Simulation summary

MgCdScN (space group P2/m), m/n superlattice, m = 1, n = 1 by DFT-PBEsol → mean atomic volume 17.6 Å³/atom